r2SCAN meta-GGA predicts that K3CoH6 (Fm-3m, no. 225) has a ΔHf of -0.30 eV per atom.